Te2O5 (P21) by an estimate of the branch point (r²SCAN) => E_CNL − EV 2.21 eV